First-principles data

monoclinic LiCaCoF6 (#15) by hybrid DFT (HSE06) -> high-frequency dielectric constant 2.26, refractive index 1.50, birefringence Δn 0.022, reflectance in the transparent region below the gap 0.041, α_e 7.74 Å³ per formula unit
tetragonal ErAgS2 (#109) by hybrid DFT (HSE06) -> high-frequency dielectric constant 6.42, refractive index 2.53, birefringence Δn 0.113, reflectance in the transparent region below the gap 0.188, α_e 13.2 Å³ per formula unit